First-principles data

[DFT (PBE)] V3Cu3C (space group Fd-3m): total magnetic moment = 0.00 μB/formula unit